Computed values

Compound, Symmetry, Method, Result
NaAgFe2S4, P21, DFT-r2SCAN, unit cell volume (16 atoms) 350.1 Å³
InSc₂N₃, "P3̄m1, no. 164", DFT-PBE, cell volume (Z = 1) 72.20 Å³